Computed values

| Crystal | Space group | Theory | Result |
|---|---|---|---|
| Ca6Mg7 | R-3m | DFT-r2SCAN | first-neighbor distance r(Mg–Mg) 3.15 Å; d$_{NN}$(Ca–Mg) 3.49 Å; first-neighbor distance r(Ca–Ca) 3.53 Å |
| Ti$_{4}$TaFe | C2/m | DFT-r2SCAN | d$_{NN}$(Ti–Fe) 2.43 Å; first-neighbor distance r(Ti–Ti) 2.65 Å; d$_{NN}$(Ta–Fe) 2.72 Å |
| Cs2PbZnCl6 | Fm-3m | r2SCAN+rVV10 | d$_{NN}$(Zn–Cl) 2.45 Å; d$_{NN}$(Pb–Cl) 2.82 Å; d$_{NN}$(Cs–Cl) 3.73 Å |
| Pd14InSb | P4/mmm | DFT-r2SCAN | first-neighbor distance r(Pd–Pd) 2.77 Å; d$_{NN}$(Pd–Sb) 2.77 Å; d$_{NN}$(Pd–In) 2.78 Å |